Calculated properties

crystal; symmetry; case; experimental value; method; remark; result
Ga4Sc3; Immm, No. 71; -; -; PBEsol; -; "D_calc 5.40 g/cm^3; formation energy with respect to competing phases 30 meV atom⁻¹; D(EF) 0.90 per eV per atom"
Ca2SbH; P4/nmm, No. 129; -; -; PET-MAD-S 1.6 (machine-learned potential); -; lowest zone-center optical phonon frequency (negative if imaginary) 69.35 cm^-1
oxovanadium(V) phosphate (VPO5); P4/nmm, No. 129; 2D sheet, 1 monolayer; -; r2SCAN+D3(BJ); -; energy of cleavage 0.37 J/m²
GaMg4Sr5; P4/mmm, No. 123; -; -; r2SCAN; -; "ε″ (interband, 3 eV) 5.2; ε″ (interband, 5 eV) 1.8"
InSbS4; P2/m, No. 10; -; -; r2SCAN+SOC; The undoped crystal's own electrons and holes change the coefficient by 10 μV/K or more up to 10¹⁸ per cm³ at 600 K and up to 10¹⁹ at 900 K, and the second set's often at heavier doping and lower temperature too. Those values, of which some even have their sign reversed, hang on the gap, and on giving electrons and holes the same relaxation time. r2SCAN usually makes a gap too narrow. HSE06 gives these bands a gap of 1.13 eV; "undoped Seebeck coefficient along the best-conducting direction at 300 K 474 μV K⁻¹; undoped Seebeck coefficient along the best-conducting direction at 600 K 213 μV K⁻¹; undoped Seebeck coefficient along the best-conducting direction at 900 K 50 μV K⁻¹; thermopower S at 300 K (undoped, direction of second-highest electrical conductivity) -942 μV K⁻¹; thermopower S at 600 K (undoped, direction of second-highest electrical conductivity) -526 μV K⁻¹; thermopower S at 900 K (undoped, direction of second-highest electrical conductivity) -366 μV K⁻¹"
Mg23Y6Si; Fm-3m, No. 225; -; -; r2SCAN; -; "Y 4d orbital occupancy per atom 2.5; centroid of the occupied Y 4d PDOS (EF = 0) -1.28 eV; Si 3p orbital occupancy per atom 3.3; centroid of the occupied Si 3p PDOS (EF = 0) -1.97 eV"
In0.625Al0.375P/ZnSe0.25Te0.75 on In0.4375Ga0.5625As(110); -; -; -; HSE06+SOC; this method failed a lab check: barrier for electrons; Ec(ZnSe0.25Te0.75) - Ec(In0.625Al0.375P) 0.432 eV
Zn2Cu3La; Cmmm, No. 65; -; -; r2SCAN; -; "Fermi-level DOS projected onto La 5d orbitals (per eV per La atom) 1.40; Fermi-level DOS projected onto La 4f orbitals (per eV per La atom) 0.10; Fermi-level DOS projected onto Cu 3d orbitals (per eV per Cu atom) 0.11; Fermi-level DOS projected onto Zn 3d orbitals (per eV per Zn atom) 0.011"
Na2MnInS4; P2/m; -; -; r2SCAN; -; E_form -1.09 eV/atom
Ni12Sn3As; P4/mmm; -; -; r2SCAN; -; "EFG tensor eigenvalue Vzz for As -1.68 ×10²¹ V/m²; As-site field-gradient asymmetry parameter 0.00; modulus of the arsenic nuclear quadrupole coupling e²Qq/h 12.6 MHz; max. NQR freq. (As) 6.32 MHz"
TaFeRhZn; F-43m; -; -; r2SCAN; -; bulk modulus K 122 GPa
CuNi4Ba2Si4; C2/m, No. 12; -; -; r2SCAN; -; "modulus of the copper nuclear quadrupole coupling e²Qq/h 14.7 MHz; max. NQR freq. (Cu) 8.10 MHz"
zirconium(IV) oxide (ZrO2); P42/nmc, No. 137; -; band gap 5.8 eV (tetragonal); HSE06; -; calculated VBM–CBM gap 5.71 eV
Cu2Pt5Si; Pbam, No. 55; -; -; r2SCAN; -; volume 14.0 Å³/atom
melt-quenched amorphous C-Si-B-H (24 at.% Si, 13 at.% B and 6 at.% H, balance C, mass density 2.002 g cm⁻³); -; -; -; r2SCAN+rVV10; a learned potential made the glass; "Cahill-Pohl minimum thermal conductivity at 300 K 1.5 W/(m K); Cahill–Pohl κ_min in the high-temperature limit 2.1 W/(m K); compressional wave velocity 9.09 km/s; transverse acoustic velocity 5.44 km/s"
NiCoHf4P2; Pm, No. 6; -; -; r2SCAN; -; "average Bader volume of Hf 14.1 Å3; average Bader volume of Co 16.9 Å3; average Bader volume of Ni 16.9 Å3; average Bader volume of P 19.3 Å3"
InZnPt2; I4/mmm, No. 139; -; -; r2SCAN; -; "absorption cross section per particle volume (C_abs/V) for a small sphere immersed in water, 400 to 700 nm 19 μm²/μm³; absorption cross section per particle volume (C_abs/V) for a small sphere immersed in water, 700 to 1350 nm 6.2 μm²/μm³"
Ga3AuY3Ge2; P-62m, No. 189; -; -; r2SCAN; -; "wavelength of the dip in reflectivity 630 nm; minimum reflectance of the dip 52 %"
HgK4As2; R-3m, No. 166; -; -; r2SCAN+rVV10; -; "in-plane (ab) electron effective mass 0.33 m_0; me* along c 0.22 m_0"
Mg8IrBi2; C2/m; -; -; r2SCAN; -; "reflectivity (450 nm) 57 %; reflectivity (550 nm) 56 %; reflectivity (633 nm) 57 %; reflectivity (650 nm) 57 %"
Ce2LaGeN5; I4/mcm, No. 140; -; -; r2SCAN shifted to the HSE06 gap; -; "zero-frequency electronic refractive index 3.08; high-frequency dielectric constant 9.50; refractive index at 589 nm 3.81; birefringence in the long-wavelength limit 0.154; birefringence at 589 nm 0.403; photon energy at which the direct absorption coefficient reaches 1 μm⁻¹ 2.00 eV"
WTi4C5; I4/m, No. 87; spin-orbit: if heavy; -; Eliashberg theory (on r2SCAN's linear response, with PBEsol's spin-orbit correction); -; "r2SCAN superconducting transition temperature from isotropic Eliashberg theory including any spin-orbit correction 3.0 K; Tc (anisotropic Eliashberg, r2SCAN, any SOC correction included) 3.1 K; electron-phonon coupling constant λ 0.54; ωln 31.4 meV; linear specific heat coefficient γel (r2SCAN, incl. any SOC correction) 9.38 mJ/(mol K²); r2SCAN London penetration depth λL in the clean limit, including any SOC correction 51 nm"
YCo(CN)6; P63/mmc; (10-10) surface, ending in 2 N over Y, from the bulk band edges; -; HSE06; -; VBM depth below vacuum 8.90 eV
HgMg4S5; Cmc21, No. 36; -; -; HSE06; -; "calculated direct gap Eg^dir 3.33 eV; calculated Eg (with SOC) 3.31 eV"
ZrHfS3Te; Cm, No. 8; +0.75% (100) biaxial strain; -; rVV10; -; lowest zone-center optical phonon frequency (negative if imaginary) 57.78 cm^-1
CrCmO4; I4122, No. 98; -; -; HSE06; -; calculated VBM–CBM gap 1.96 eV
Ga4ZrSc; F-43m, No. 216; -; -; r2SCAN-L; -; volume 17.1 Å³/atom
LiCa2InGe2; Pnma; -; -; r2SCAN; -; "elastic tensor component C44 44.1 GPa; elastic tensor component C55 43.7 GPa; elastic tensor component C66 46.6 GPa"
Ni4CaSrF12; C2/m, No. 12; -1% (001) biaxial strain; -; r2SCAN; -; magnetic moment per atom 0.44 μB per atom
AlNiY; P-62m, No. 189; -; -; r2SCAN; -; "plasma energy ħω_p along a 3.4 eV; Drude plasma energy ħω_p in the c direction 5.2 eV"
magnesium metavanadate (MgV2O6); C2/m, No. 12; -; -; r2SCAN; -; "elastic tensor component C11 61.3 GPa; elastic tensor component C12 -0.8 GPa; elastic tensor component C13 23.7 GPa; elastic tensor component C22 134 GPa; elastic tensor component C23 62.3 GPa; elastic tensor component C33 115 GPa"
Sc6AlGaSi4; C2/m; -; -; r2SCAN+SOC; -; density of electronic states g(E) within roughly 0.4 eV on either side of the Fermi level 0.507 states/eV per atom